1. CoPd2Zn in P4mm: HSE06 (remark: doubtful) volume of the unit cell 57.32 Å³, number of atoms in the cell 4
2. orthorhombic ZrNbNi<sub>2</sub>Si<sub>4</sub> in Pmmm, No. 47: PET-OMat-S (machine-learned potential) volume of the unit cell 114.9 Å³, number of atoms in the cell 8, volume per atom 14.36 Å³
3. Tutton's salt Cs<sub>2</sub>Ni(SO<sub>4</sub>)<sub>2</sub>·6H<sub>2</sub>O: r2SCAN+U volume of the unit cell (62 atoms) 715.5 Å³
4. orthorhombic SrPtBi in Pnma, No. 62: r2SCAN+rVV10 volume of the unit cell (12 atoms) 307.3 Å³
5. orthorhombic Ir<sub>6</sub>NiGa<sub>5</sub> in Immm, No. 71: r²SCAN (remark: doubtful) volume of the unit cell 326.5 Å³, number of atoms in the cell 24
6. tetragonal PtCo<sub>2</sub>Ge<sub>2</sub> in P4/mbm, No. 127: GGA-PBEsol volume of the unit cell 126.8 Å³, number of formula units Z 2
7. SnS2 in Fd-3m: PET-MAD-S 1.6 (machine-learned potential) volume of the unit cell 1132 Å³, number of formula units Z 16
8. orthorhombic PtCu<sub>3</sub> in Cmmm, No. 65: EAM (force field) (remark: doubtful: it relaxed to a cell whose proportions differ from the given one's by over 8%) volume of the unit cell (8 atoms) 94.60 Å³
9. rhombohedral W<sub>4</sub>Cr in R-3m, No. 166: r²SCAN volume of the unit cell (hexagonal axes, 15 atoms) 227.1 Å³
10. trigonal Sr<sub>3</sub>AuPO<sub>2</sub> in P3, No. 143: r²SCAN volume of the unit cell (42 atoms) 865.6 Å³, volume per atom 20.61 Å³
11. orthorhombic Ca<sub>5</sub>Al<sub>2</sub>Si<sub>2</sub>N<sub>8</sub> in Pbcn, No. 60: r²SCAN volume of the unit cell 875.2 Å³, number of atoms in the cell 68, volume per atom 12.87 Å³
12. Ir4Co3Ru2 in Imm2: GGA-PBEsol volume of the unit cell (18 atoms) 227.9 Å³
13. tetragonal ZnGa<sub>2</sub>SiAs<sub>4</sub> in I-42m, No. 121: r2SCAN+rVV10 volume of the unit cell 349.8 Å³, number of atoms in the cell 16
14. monoclinic Li<sub>2</sub>ScSbS<sub>4</sub> in P2/m, No. 10: TM volume of the unit cell 148.8 Å³, number of atoms in the cell 8, volume per atom 18.61 Å³
15. rhombohedral InSbNi<sub>2</sub>O<sub>6</sub> in R3, No. 146: GGA-PBEsol volume of the unit cell (hexagonal axes, Z = 3) 327.6 Å³, volume per atom 10.92 Å³
16. wurtzite gallium arsenide: bond-order (force field) volume of the unit cell (4 atoms) 90.85 Å³
17. tetragonal NaGaH<sub>8</sub> in I-4, No. 82: r²SCAN volume of the unit cell 296.4 Å³, number of atoms in the cell 20, volume per atom 14.82 Å³
18. Ag2Zn2AlGaTe6 in P1: GGA-PBEsol volume of the unit cell 351.0 Å³, number of atoms in the cell 12
19. monoclinic K<sub>2</sub>Au<sub>2</sub>P<sub>2</sub>Se<sub>6</sub> in C2/m, No. 12: optB86b-vdW volume of the unit cell (Z = 2) 642.2 Å³
20. Pd3In2 in P-3m1: GGA-PBEsol volume of the unit cell 92.42 Å³, number of formula units Z 1, volume per atom 18.48 Å³
21. rhombohedral WSSe in R3m, No. 160: PBEsol+D3(BJ)-ATM volume of the unit cell (hexagonal axes) 158.6 Å³, number of atoms in the cell 9
22. hexagonal YNi<sub>3</sub>Al<sub>2</sub> in P6/mmm, No. 191: r²SCAN volume of the unit cell 265.3 Å³, number of formula units Z 3
23. Hf2VSnSe8 in P2/m: r2SCAN+D3(BJ) (remark: not the ground state) volume of the unit cell 291.8 Å³, number of formula units Z 1
24. orthorhombic Mg<sub>2</sub>CdSeS<sub>2</sub> in Cmc2<sub>1</sub>, No. 36: r2SCAN+rVV10 volume of the unit cell (24 atoms) 583.2 Å³
25. tetragonal Pb<sub>2</sub>ZrHfO<sub>6</sub> in P4mm, No. 99: MACE-MPA-0 (machine-learned potential) volume of the unit cell 148.8 Å³, number of formula units Z 1
26. tetragonal Fe<sub>6</sub>InSb in P4/mmm, No. 123: HSE12 (remark: doubtful) volume of the unit cell 118.9 Å³, number of atoms in the cell 8
27. CrIr2O7 in C2/c: r2SCAN+rVV10 volume of the unit cell 405.2 Å³, number of formula units Z 4
28. orthorhombic WPt in Pmma, No. 51: mBEEF volume of the unit cell 58.85 Å³, number of formula units Z 2
29. rhombohedral NaBe<sub>4</sub>O<sub>2</sub>NF<sub>2</sub> in R-3m, No. 166: r2SCAN+rVV10 volume of the unit cell (hexagonal axes) 233.7 Å³, number of formula units Z 3
30. tetragonal Sr<sub>2</sub>MgIr<sub>4</sub>Sn<sub>3</sub> in P-4m2, No. 115: r²SCAN volume of the unit cell 217.7 Å³, number of atoms in the cell 10
31. BaAg2PAs in I4mm: LDA volume of the unit cell (Z = 2) 209.8 Å³
32. hexagonal Mg<sub>14</sub>CrAl in P-6m2, No. 187: r²SCAN volume of the unit cell 344.3 Å³, number of atoms in the cell 16